Within r²SCAN+rVV10 with HSE06 band edges, F-43m InAs(110) on F-43m InP(110) is found to have a valence offset (film less substrate) of 0.46 eV.
(C6H8N2)(C6Br2F4) [P-1] was studied in r²SCAN + SOC, where its valence spin splitting equals 0.00 meV, its valence spin splitting coefficient α equals 0.00 eV Å, its conduction spin splitting equals 0.00 meV and its conduction spin splitting coefficient α equals 0.00 eV Å.
Free holes in xenotime HoPO4 was studied in r²SCAN + SOC, where its Seebeck coefficient at 300 K (doping 1e+18 per cm³) equals 673 μV/K, its Seebeck coefficient at 300 K (doping 1e+19 per cm³) equals 476 μV/K, its Seebeck coefficient at 300 K (doping 1e+20 per cm³) equals 282 μV/K and its Seebeck coefficient at 300 K (doping 1e+21 per cm³) equals 133 μV/K.
Within r²SCAN+rVV10, C14H14Cl2CuN2O [P2_1] is found to have an electron mass (along b) of 5.8 m_e.
Ba3Ti2VO8 [P-3m1] was studied in r²SCAN+U shifted to the HSE06 gap, where its refractive index at 589 nm (across c) equals 2.11 and its refractive index at 589 nm (along c) equals 2.17.
Within r²SCAN, Y2PdCu4Ga3 [P-4m2] is found to have a field gradient Vzz (Y) of 2.32 ×10²¹ V/m², a field gradient's asymmetry (Y) of 0.01, a field gradient Vzz (Pd) of -1.12 ×10²¹ V/m², a field gradient's asymmetry (Pd) of 0.00, a quadrupole coupling size (Pd) of 17.9 MHz and a highest NQR line (Pd) of 5.36 MHz.
Cu2Sb-type MnAlGe [P4/nmm] (uniaxial strain ∥ [001]: +2%) was studied in GGA-PBEsol, where its lowest optical phonon at the zone centre (negative if imaginary) equals 123.9 cm⁻¹.
Within r²SCAN, MnGa2Al6 [P-62m] is found to have an electrons per atom (filled shells, Mn 3d) of 5.9, a band centre from the Fermi level (filled shells, Mn 3d) of -2.50 eV, an electrons per atom (filled shells, Ga 4s) of 1.1, a band centre from the Fermi level (filled shells, Ga 4s) of -6.33 eV, an electrons per atom (filled shells, Ga 4p) of 2.3 and a band centre from the Fermi level (filled shells, Ga 4p) of -4.20 eV.
YN (100) with a Cu15Si4 (100) overlayer was studied in r²SCAN+rVV10 (remark: this method failed a lab check: work of separation), where its work of separation equals 2.14 J/m².
AgPdTe4 [C2/m] was studied in r²SCAN+rVV10 (remark: metallic, and in good metals electrons carry most of the heat), where its bulk over shear modulus equals 2.29, its longitudinal sound speed equals 3.18 km/s, its transverse sound speed equals 1.67 km/s, its mean sound speed equals 1.87 km/s, its Debye temperature equals 188 K and its minimum lattice thermal conductivity equals 0.42 W/(m K).
Within r²SCAN, Li2BeCl4 [Pnma] is found to have a volume of 18.8 Å³/atom.
NdTaO4 [C2/c] was studied in r²SCAN, where its bulk modulus equals 148 GPa.
ordered W0.5Mo0.5Ge2 [C2/m] was studied in GGA-PBEsol, where its lowest optical phonon at the zone centre (negative if imaginary) equals 118.8 cm⁻¹.
Within HSE, ZrZn [Pm-3m] (remark: doubtful: it includes the strain energy of another functional's geometry) is found to have a formation energy of -0.30 eV/atom.
PbLaFeSnO6 [Pc] was studied in HSE (remark: not the ground state), where its shear modulus (Hill average) equals 73.83 GPa, its Young's modulus (Hill average) equals 193.5 GPa, its largest spin moment on one atom equals 4.173 μB, its Poisson's ratio (Hill average) equals 0.310, its longitudinal speed of sound in a polycrystal equals 5.804 km/s and its transverse speed of sound in a polycrystal equals 3.044 km/s.
Within SCAN+rVV10, ordered Sc0.75In0.25N [Pmmm] (+2.4% biaxial strain parallel to (010)) is found to have a volume of 12.0 Å³/atom.